At the r2SCAN level, NaLa2(CO3)3F (P-6m2) shows a rms displacement at 298 K (Na, c) of 0.100 Å, a rms displacement at 298 K (Na, perpendicular to c) of 0.131 Å, a rms displacement at 298 K (La, c) of 0.074 Å, a rms displacement at 298 K (La, perpendicular to c) of 0.075 Å, a rms displacement at 298 K (C, c) of 0.091 Å and a rms displacement at 298 K (C, perpendicular to c) of 0.081 Å.
According to r2SCAN, Gd₂Si₂O₇ (#14) has a rms displacement at 298 K (O, a) of 0.095 Å, a rms displacement at 298 K (O, b) of 0.095 Å and a rms displacement at 298 K (O, c) of 0.098 Å.
According to r2SCAN, AgGeF5 (C2/c) has a rms displacement at 298 K (F, a) of 0.156 Å, a rms displacement at 298 K (F, b) of 0.149 Å and a rms displacement at 298 K (F, c) of 0.157 Å.
At the r2SCAN level, A-type Y2O3 (P-3m1) shows a rms displacement at 298 K (Y, c) of 0.069 Å, a rms displacement at 298 K (Y, perpendicular to c) of 0.072 Å, a rms displacement at 298 K (O, c) of 0.086 Å and a rms displacement at 298 K (O, perpendicular to c) of 0.088 Å.